When Dy<sub>2</sub>CuGe<sub>4</sub>O<sub>12</sub> (space group P-1) is calculated with r2SCAN+U, the Weiss temperature neglecting the 4f magnetic moments is -0.78 K.